DFT results

r2SCAN with HSE06 band edges gives S on F's site in AlF3 in Cmcm (site 16h at 0.18 0.11 0.53, in the growth that favours it most) (remark: further charges may be stable) an E_f(q = +3, EF = E_VBM) of -4.62 eV, an E_f(q = +2, EF = E_VBM) of -3.52 eV, an E_f(q = +1, EF = E_VBM) of -0.85 eV, an E_f(q = 0, EF = E_VBM) of 2.43 eV and an E_f(q = -1, EF = E_VBM) of 8.90 eV.

r2SCAN with HSE06 band edges predicts that interstitial H in chalcopyrite InGaP2 (Δμ at the growth limit of lowest defect ΔHf) has an E_f(q = +1, EF = E_VBM) of 0.93 eV and an E_f(q = -1, EF = E_VBM) of 3.52 eV.

r2SCAN with HSE06 band edges gives a N-on-O substitution in Ca3MgO4 in Cmmm, #65 (lattice site 4h, frac. coords 0.26 0 0.5, in the growth limit where the defect forms most readily) (remark: further charges may be stable) an E_f(q = +2, EF = E_VBM) of -0.91 eV, an E_f(q = 0, EF = E_VBM) of 1.34 eV and an E_f(q = -1, EF = E_VBM) of 3.79 eV.

r2SCAN with HSE06 band edges predicts that an Al-on-Mg substitution in antifluorite magnesium stannide (Δμ at the growth limit of lowest defect ΔHf) has an E_f(q = +1, EF = E_VBM) of 0.59 eV and an E_f(q = 0, EF = E_VBM) of 0.78 eV.

r2SCAN+rVV10 with HSE06 band edges predicts that interstitial H in DyAl3Cl12 in P3112, #151 (Δμ at the growth limit of lowest defect ΔHf) has an E_f(q = +1, EF = E_VBM) of -0.70 eV, an E_f(q = 0, EF = E_VBM) of 3.12 eV and an E_f(q = -1, EF = E_VBM) of 5.12 eV.

r2SCAN+rVV10 with HSE06 band edges gives an In-on-Al antisite defect in InAl3Sb4 in P-43m, #215 (Δμ at the growth limit of lowest defect ΔHf) an E_f(q = 0, EF = E_VBM) of -0.01 eV.

r2SCAN+rVV10 with HSE06 band edges gives a F-on-Se substitution in SrTeSe2 in Pm, #6 (2c site (0.51, 0.25, 0.14), most favorable growth conditions for this defect) an E_f(q = +1, EF = E_VBM) of 1.12 eV and an E_f(q = -1, EF = E_VBM) of 2.32 eV.

r2SCAN with HSE06 band edges predicts that a Sb-on-Zn antisite defect in ordoñezite (zinc antimonate) (Δμ at the growth limit of lowest defect ΔHf) (remark: further charges may be stable) has an E_f(q = +3, EF = E_VBM) of -6.29 eV.